At the r²SCAN+rVV10 with HSE06 band edges level, BaMg$_2$As$_2$(0001) (P$\bar{3}$m1)/LaYO$_3$(110) (Pnma) shows a valence band lineup (BaMg$_2$As$_2$ measured from LaYO$_3$) of 2.50 eV and a conduction band lineup (BaMg$_2$As$_2$ measured from LaYO$_3$) of -2.28 eV. At the HSE12s level, TiNbV4 [F-43m] shows a lowest ω$_{opt}$(Γ) (< 0 if imaginary) of 66.55 cm^-1. According to r²SCAN, K2Be2F7 [C2/m] has a ⟨q$_{Bader}$⟩(K) of 0.92 e, a ⟨q$_{Bader}$⟩(Be) of 1.78 e and a ⟨q$_{Bader}$⟩(F) of -0.77 e. According to r²SCAN+rVV10, Rb2TlTeSe [P21/m] has an E$_{form}$ of -0.9 eV atom⁻¹.